DFT results

monoclinic Ta<sub>2</sub>Ru<sub>2</sub>C<sub>3</sub> in C2/m, no. 12 was studied in BLYP, where its DOS within ~0.2 eV of E<sub>F</sub> equals 0.364 states/eV per atom.

Within DFT-PBEsol, tetragonal PdTa<sub>2</sub> in P4/nmm, no. 129 (applied [001]–[100] shear of +1.5%) is found to have a DOS within ~0.2 eV of E<sub>F</sub> of 0.807 states/eV per atom, an elastic strain energy of 1.180 meV/atom and a σ<sub>shear</sub> of 1.472 GPa.

Pt2PdSi2 in P4/mbm was studied in rMS-RPBEl, where its DOS within ~0.2 eV of E<sub>F</sub> equals 0.136 states/eV per atom.

Within DFT-PBEsol, tetragonal Ir<sub>2</sub>GeB<sub>2</sub> in I4/mmm, no. 139 is found to have a DOS within ~0.2 eV of E<sub>F</sub> of 0.352 states/eV per atom.

orthorhombic BiGaAu<sub>6</sub> in Pmm2, no. 25 was studied in DFT-HSE06, where its DOS within ~0.2 eV of E<sub>F</sub> equals 0.232 states/eV per atom.

ZrRuSe in F-43m (on the lattice of ZrRuTe) was studied in AM05, where its DOS within ~0.2 eV of E<sub>F</sub> equals 0.264 states/eV per atom and its average Fermi velocity equals 2.511 10⁵ m/s.

Within DFT-PBEsol, tetragonal Al<sub>2</sub>PtNb in P4/mmm, no. 123 is found to have a DOS within ~0.2 eV of E<sub>F</sub> of 0.467 states/eV per atom, an average Fermi velocity of 4.324 10⁵ m/s, a Hill shear modulus of 54.08 GPa, a Hill-averaged Young's modulus of 147.2 GPa, a c<sub>11</sub> of 286.1 GPa and a c<sub>12</sub> of 75.20 GPa.

monoclinic TaHfTiGe<sub>6</sub> in P2, no. 3 (at a pressure of 1.5 GPa) was studied in DFT-HSE06, where its DOS within ~0.2 eV of E<sub>F</sub> equals 0.237 states/eV per atom.

Within rVV10, WZrS2Se2 in P3m1 (+1.6% biaxial strain in the (0001) plane) is found to have a DOS within ~0.2 eV of E<sub>F</sub> of 0.350 states/eV per atom, an elastic strain energy of 6.656 meV/atom and a direction-averaged in-plane stress σ<sub>ip</sub> (positive for tension) of 2.927 GPa.

Within DFT (LDA), orthorhombic PdCoTi<sub>4</sub> in Cmmm, no. 65 is found to have a DOS within ~0.2 eV of E<sub>F</sub> of 0.797 states/eV per atom.

tetragonal CoFe<sub>4</sub>Mn<sub>4</sub> in I4/mmm, no. 139 was studied in DFT-PBEsol, where its DOS within ~0.2 eV of E<sub>F</sub> equals 1.199 states/eV per atom, its spin polarization ratio near the Fermi energy equals 30.09 % and its largest local magnetic moment (spin contribution) equals 2.011 μB.

monoclinic Sn<sub>2</sub>Si<sub>3</sub>C<sub>3</sub> in Pm, no. 6 was studied in v2-sregTM, where its DOS within ~0.2 eV of E<sub>F</sub> equals 0.187 states/eV per atom.

trigonal TiMnSb<sub>2</sub> in P-3m1, no. 164 was studied in TASK, where its DOS within ~0.2 eV of E<sub>F</sub> equals 0.283 states/eV per atom, its average Fermi velocity equals 4.306 10⁵ m/s, its spin polarization ratio near the Fermi energy equals 1.16 % and its largest local magnetic moment (spin contribution) equals 4.143 μB.

Within TPSS, cubic Rh<sub>3</sub>V in Pm-3m, no. 221 ((111) biaxial strain, ε = +1.6%) is found to have a DOS within ~0.2 eV of E<sub>F</sub> of 0.614 states/eV per atom, an average Fermi velocity of 4.704 10⁵ m/s, an elastic strain energy of 12.49 meV/atom and a direction-averaged in-plane stress σ<sub>ip</sub> (positive for tension) of 9.196 GPa.

A slab cut parallel to the (001) plane of Cu<sub>4</sub>Pt (approx. thickness 7 Å, Fe instead of the outermost Cu) was studied in DFT-PBEsol, where its DOS within ~0.2 eV of E<sub>F</sub> equals 0.840 states/eV per atom, its spin polarization ratio near the Fermi energy equals -59.16 % and its largest local magnetic moment (spin contribution) equals 2.962 μB.

α-Sn (ε<sub>biax</sub> = +4.5% in the (001) plane, all other strains zero) was studied in PBEsol+D3(BJ), where its DOS within ~0.2 eV of E<sub>F</sub> equals 0.102 states/eV per atom, its elastic strain energy equals 37.77 meV/atom and its direction-averaged in-plane stress σ<sub>ip</sub> (positive for tension) equals 3.605 GPa.